With r2SCAN+rVV10, we obtain for C8H10Cl2N6Zn (C2/c, monoclinic) a Zn-site Vzz of 2.90 ×10²¹ V/m², a quadrupole asymmetry parameter for zinc of 0.55, an absolute value of eQV_zz/h at the zinc nucleus of 8.57 MHz, a highest-frequency Zn NQR line of 2.44 MHz, a Cl-site Vzz of 11.0 ×10²¹ V/m² and a quadrupole asymmetry parameter for chlorine of 0.12. Calculations on RbInHfCl6 (P-31c) with r2SCAN+rVV10 yield a Rb-site Vzz of 2.42 ×10²¹ V/m², a quadrupole asymmetry parameter for rubidium of 0.00, an absolute value of eQV_zz/h at the rubidium nucleus of 7.81 MHz, a highest-frequency Rb NQR line of 3.90 MHz, an In-site Vzz of 2.93 ×10²¹ V/m² and a quadrupole asymmetry parameter for indium of 0.00. Calculations on Ba2Zn(PO4)2 (C2/m, monoclinic) with r2SCAN yield a Ba-site Vzz of -5.40 ×10²¹ V/m², a quadrupole asymmetry parameter for barium of 0.81, an absolute value of eQV_zz/h at the barium nucleus of 30.8 MHz, a highest-frequency Ba NQR line of 17.0 MHz, a Zn-site Vzz of 19.4 ×10²¹ V/m² and a quadrupole asymmetry parameter for zinc of 0.02. Calculations on Li2PaCl6 (P42/mnm, tetragonal) with r2SCAN yield a Li-site Vzz of -0.017 ×10²¹ V/m², a quadrupole asymmetry parameter for lithium of 0.74, an absolute value of eQV_zz/h at the lithium nucleus of 0.016 MHz and a highest-frequency Li NQR line of 0.009 MHz.